strontium titanium tin oxide (Sr2TiSnO6) (Fm-3m, no. 225) by HSE06 => theoretical direct gap E_g^dir 4.85 eV, theoretical E_gap with SO coupling 4.83 eV, theoretical spin-orbit-corrected direct band-gap energy 4.83 eV